Simulation summary

## Nb3MnZn2C (Fd-3m)
DFT (PBEsol) results
maximum on-site magnetic moment: 2.65 μ_B
μ_0M_s: 0.27 T
magnitude of the spin polarization at the Fermi level: 24 %
energy change from FM to the most stable non-FM ordering: 41 meV per magnetic atom

## Td-tantalum iridium telluride
r2SCAN+rVV10 results
resistivity × MFP, worst axis: 601 ×10⁻¹⁶ Ω m²

## C26H20B2Cl2N4O4 (P-1)
r2SCAN+rVV10 results
K/G: 2.56
v_l: 3.68 km s⁻¹
transverse speed of sound: 1.86 km s⁻¹
average sound velocity: 2.09 km s⁻¹
Debye temperature: 288 K
lower limit of lattice thermal conductivity: 0.88 W/(m K)

## SrCa2PbCl8 (P2/m)
r2SCAN+rVV10 results
electron effective mass m_n* (density of states): 2.8 mₑ
effective conduction band density of states (300 K): 1.2e+20 cm^-3
splitting between the lowest and second-lowest conduction bands: 0.12 eV
m_h: 1.4 mₑ
effective hole mass for density of states calculations: 1.7 mₑ
effective density of states in the valence band at 300 K: 5.3e+19 cm^-3

## RuOF3 (P212121)
r2SCAN meta-GGA results
electron effective mass m_n* (density of states): 12 mₑ
effective conduction band density of states (300 K): 9.9e+20 cm^-3
spacing of the two lowest conduction bands in the spin channel of the CBM: 0.00 eV
m_h: 1.4 mₑ
effective hole mass for density of states calculations: 5.4 mₑ
effective density of states in the valence band at 300 K: 3.1e+20 cm^-3

## Al1 As3 Cd1 Ge1 In1 Sb1 (P1, triclinic)
r2SCAN meta-GGA results
average distance from Al to its 4 nearest neighbors: 2.517 angstrom

## Mg1 P1 (P4₂/mnm, tetragonal), at T = 600 K
r2SCAN meta-GGA results
κ_L: 6.0 W/(m K)
lattice thermal conductivity without isotope scattering: 6.1 W/(m K)
κ_L at 100 nm grain size: 4.1 W/(m K)
phonon thermal diffusivity D_ph: 3.4 mm²/s
isochoric heat capacity per unit volume: 1.77 MJ/(m³ K)
C_v-weighted anharmonic phonon linewidth as % of frequency: 2.2

## B1 Co1 Ni2 (Cmcm, orthorhombic)
r2SCAN meta-GGA results
magnitude of e²qQ/h at the Ni site: 8.24 MHz
highest nuclear quadrupole resonance frequency of nickel: 4.54 MHz
B-site V_zz: -0.21 ×10²¹ V/m²
EFG asymmetry (B): 0.93
magnitude of e²qQ/h at the B site: 0.204 MHz
highest nuclear quadrupole resonance frequency of boron: 0.116 MHz

## Au1 Bi1 Mg4 (P4/mmm, tetragonal)
r2SCAN meta-GGA results
calculated bandgap: 0.00 eV

## Ge4 La3 Zn4 (C2/m, monoclinic)
r2SCAN meta-GGA results
mean interband ε″ (800–2500 nm): 25

## TiTaNiPd (P4mm)
r2SCAN meta-GGA results
calculated bandgap: 0.00 eV

## Ni3 Rb2 Se4 (Fddd, orthorhombic)
HSE06 hybrid DFT results
calculated smallest direct band-gap energy E_g,dir: 2.08 eV
calculated fundamental gap including spin–orbit effects: 1.80 eV